Calculated properties

When Au2HgAs2 in Cmcm (temperature: 600) is calculated with PET-OMAD, anharmonic (SCPH), on a structure that the potential relaxed and DFT didn't, the S_vib (600 K, SCPH, MLIP) is 322.0 J/(mol K).
We ran PET-OMat, anharmonic (SCPH), on a structure that the potential relaxed and DFT didn't on Na2PdAs2 (sodium palladium arsenide) in Cmcm (temperature: 600) and found that its S_vib (600 K, SCPH, MLIP) is 293.0 J/(mol K) and its dynamical stabilization temperature (SCPH, machine-learned potential) is 0.0 K.
We ran PET-OMat, anharmonic (SCPH), on a structure that the potential relaxed and DFT didn't on Na2PtAs2 (sodium platinum arsenide) in Cmcm (temperature: 600) and found that its S_vib (600 K, SCPH, MLIP) is 294.5 J/(mol K) and its dynamical stabilization temperature (SCPH, machine-learned potential) is 0.0 K.